DFT results

compound & symmetry & method & remark & result \\
\hline
Sc3O4 & Fd-3m & r²SCAN & - & computed band gap 0.0 eV \\
MnCrTi(PO4)3 & R3c & r2SCAN+U & - & bulk modulus 147 GPa \\
C8H14N2O2 & P-1 & r2SCAN+rVV10 & - & mean electron effective mass 10.00 m_e \\
trigonal MnPdPtO$_6$ & P$\bar{3}$1m, #162 & revPBE0 & not the ground state & net magnetic moment 0.3 μB/atom \\
cubic TiCrFeGa & F$\bar{4}$3m, #216 & r²SCAN & - & bulk over shear modulus 1.44; longitudinal sound speed 6.24 km/s; transverse sound speed 3.75 km/s; mean sound speed 4.14 km/s; Debye temperature 522 K; minimum lattice thermal conductivity 1.4 W/(m K) \\
TaW4 & I4/m & r²SCAN & - & states at the Fermi level 0.35 per eV per atom \\
rhombohedral Ba$_7$Pd(BO$_3$)$_6$ & R$\bar{3}$, #148 & r²SCAN & - & elastic constant (C11) 100 GPa; elastic constant (C12) 38.6 GPa; elastic constant (C13) 60.4 GPa; elastic constant (C33) 138 GPa; elastic constant (C44) 32.0 GPa; elastic constant (C14) -0.4 GPa \\
Li2PuSn3Se6 & C2/m & r2SCAN+rVV10 & - & energy above hull 59 meV/atom; cohesive energy 3.75 eV/atom; density 6.06 g/cm³; formation energy with spin-orbit coupling -0.951 eV/atom \\